Computed values

Within r2SCAN, YAgO$_2$ [P6$_3$/mmc, no. 194] (8 GPa) is found to have a change in volume of -6.034 %.
TaWCoAl$_6$ [P2, no. 3] was studied in vdW-DF2 (remark: doubtful: it includes the strain energy of another functional's geometry), where its energy of formation equals -0.15 eV/atom.
Within r2SCAN, TaNbGaC [P-3m1, no. 164] is found to have a mean Bader basin volume (Ta) of 13.8 Å³, a mean Bader basin volume (Nb) of 13.6 Å³, a mean Bader basin volume (Ga) of 18.8 Å³ and a mean Bader basin volume (C) of 11.0 Å³.
Within r²SCAN+rVV10 shifted to the HSE06 gap, TaIrS$_4$ [Pmn2$_1$, no. 31] is found to have a refractive index at long wavelengths of 3.29, an electronic permittivity of 10.8, a refractive index at 589 nm of 3.20, a birefringence at long wavelengths of 0.840, a birefringence at 589 nm of 0.983 and an onset of direct absorption at 1 per μm of 1.10 eV.
CaAgGa [P-6m2, no. 187] was studied in r2SCAN, where its volume equals 22.2 Å³/atom.
Ba2SrF6 [Immm] was studied in WC, where its energy of formation equals -4.05 eV/atom.
Within HSE06, SrBe2P2 [I4/mmm] is found to have a calculated band gap of 1.33 eV.
Within r²SCAN+rVV10, C26H48N2O4 [P-1] is found to have an energy above hull of 82 meV/atom, a cohesive energy of 4.42 eV/atom and a density of 1.20 g/cm³.
Sr$_2$TiRuO$_6$ [Fm-3m, no. 225] was studied in r2SCAN, where its bulk modulus equals 193 GPa.
Within r2SCAN, TcAl$_4$ [Cm, no. 8] is found to have a volume of 15.1 Å³/atom.
MnPdRhS$_4$ [Imma, no. 74] was studied in r²SCAN + SOC, where its spin magnetisation equals 0.25 T.
Within r2SCAN, CoAuS$_2$ [R-3m, no. 166] (at 300 kelvin) is found to have a lattice thermal conductivity (a) of 36 W/(m K), a lattice thermal conductivity (b) of 36 W/(m K) and a lattice thermal conductivity (c) of 30 W/(m K).
Within r2SCAN, Zr$_6$CrBi$_2$ [P-62m, no. 189] is found to have a density of 8.22 g/cm³.
Within r2SCAN, TaNi$_6$In [P4/mmm, no. 123] is found to have a density of states within about 0.2 eV of the Fermi level of 0.192 states/eV per atom.
Within r²SCAN with HSE06 band edges, a Sn dopant on an Y site in cubic Y$_2$O$_3$ [Ia-3, no. 206] (position 8a, x/a = 0, y/b = 0, z/c = 0) is found to have an emission width at 300 K (hole capture at charge -1) of 0.68 eV.
orange HgI$_2$ [I4$_1$/amd, no. 141] was studied in r²SCAN+rVV10, where its mean Bader basin volume (Hg) equals 28.0 Å³ and its mean Bader basin volume (I) equals 46.3 Å³.
BaCrS$_2$ [P4/nmm, no. 129] was studied in r2SCAN, where its shear modulus equals 26.7 GPa, its Young's modulus equals 69.2 GPa, its Poisson ratio equals 0.29, its density equals 4.32 g/cm³, its hydrostatic bulk modulus equals 55.3 GPa and its universal anisotropy index equals 1.3.
Within HSE06, Bi on Y's site in YBiO3 [Pnma] (remark: further charges may be stable) is found to have a transition level above valence band (+2/0) of 0.55 eV and a transition level below conduction band (+2/0) of 3.39 eV.
Within r2SCAN, K2Ba5Mg3H18 [R-3m] is found to have a bulk modulus of 32 GPa.
Within r2SCAN, Mg$_3$Zn$_8$Ga [R3m, no. 160] is found to have an absorption of a small sphere in water (400 to 700 nm) of 5.3 μm²/μm³ and an absorption of a small sphere in water (700 to 1350 nm) of 1.5 μm²/μm³.
The (112) facet of Ni$_2$MnGa [I4/mmm, no. 139] (terminated by Ni$_2$MnGa over Ni$_2$MnGa) was studied in r2SCAN, where its work function equals 4.69 eV.
Within HSE06, a Si dopant on a Hf site in La$_{18.18}$Hf$_{18.18}$O$_{63.64}$ glass (remark: this method missed its lab check; a learned potential made the glass) is found to have a standard deviation over sites of the vertical level above valence band (charge -2 to -1) of 0.27 eV.
P-62m Pt2Ge(10-10) on R-3m BaNiF6(10-10) was studied in r²SCAN+rVV10, where its shortest distance across equals 1.83 Å and its interface dipole equals -2.12 eV.
Within r²SCAN + SOC, Co$_3$SnB [Pm-3m, no. 221] is found to have a spin magnetisation of 0.53 T.
filled skutterudite NdOs$_4$P$_{12}$ was studied in r2SCAN, where its absorption of a small sphere in water (400 to 700 nm) equals 6.1 μm²/μm³ and its absorption of a small sphere in water (700 to 1350 nm) equals 1.7 μm²/μm³.
Within r2SCAN, ordered Mg$_{0.25}$Hg$_{0.125}$Zn$_{0.625}$Se [P3m1, no. 156] (ε_[11-20] = -1.5%, uniaxial) is found to have an energy relative to the unstrained cell of 1.130 meV/atom and a uniaxial stress, positive in tension of -0.994 GPa.
YZr5Al3 [P63/mcm] was studied in r2SCAN, where its wavelength (dip in reflectance) equals 620 nm and its reflectance (dip in reflectance) equals 49 %.
Th$_2$N$_2$S [P-3m1, no. 164] (at 300 kelvin) was studied in r2SCAN, where its lattice thermal conductivity equals 17 W/(m K), its isotopically pure lattice thermal conductivity equals 17 W/(m K), its lattice thermal conductivity in 100 nm grains equals 8.8 W/(m K), its lattice thermal diffusivity equals 9.4 mm²/s, its isochoric heat capacity equals 1.81 MJ/(m³ K) and its heat capacity weighted anharmonic linewidth percent of frequency equals 0.75.
NaInSe$_2$ [R-3m, no. 166] (single point on the r2SCAN geometry) was studied in QSGW with the vertex, where its calculated least direct gap equals 2.59 eV.
Within r2SCAN, LiZn2AlS4 [I-42m] is found to have a density of 3.107 g/cm³, a mean distance to the nearest neighbour of 2.297 Å, a lattice constant a of 5.453 Å, a lattice constant c of 10.53 Å and a mean distance from the Li site to its 4 nearest neighbours of 2.399 Å.
Within r2SCAN, CoNiSi [Pnma, no. 62] (remark: doubtful: it includes the strain energy of another functional's geometry) is found to have an energy of formation of -0.40 eV/atom.
Within r²SCAN + SOC, 2H-WTe$_2$ is found to have a r2SCAN gap with the coupling of 0.79 eV. In experiments on WTe2 (1T', 6-layer polytype), the band gap is 0.06 eV (quantum spin Hall monolayer on bilayer graphene/6H-SiC, ARPES).